Simulation summary

cesium silver zirconium selenide (Cs₂Ag₂ZrSe₄) in P4₂/mcm, No. 132
functional: r2SCAN+rVV10
computed bandgap energy: 2.20 eV

copper chromium selenide (Cu₂CrSe₄) in P4̄2m, No. 111
functional: HSE06
computed bandgap energy: 0.82 eV

TaNbIr6 in P-6m2, +3% biaxial strain in the (0001) plane
functional: r2SCAN
computed bandgap energy: 0.00 eV

rubidium potassium tantalum selenide (RbK₂TaSe₄) in I4̄2m, No. 121
functional: HSE06
computed bandgap energy: 3.02 eV

intermetallic Mn₉Cu₂Al₅ in P4/mmm, No. 123
functional: r2SCAN
computed bandgap energy: 0.00 eV

TaWCN in P6̄m2, No. 187
functional: TPSS
computed bandgap energy: 0.00 eV

Sr₈Pt₇SnTe₈O₄₈ in P312, No. 149
functional: r2SCANh
computed bandgap energy: 3.75 eV

cesium potassium copper arsenide (Cs₃KCu₂As₂) in Pm, No. 6
functional: HSE06
computed bandgap energy: 1.54 eV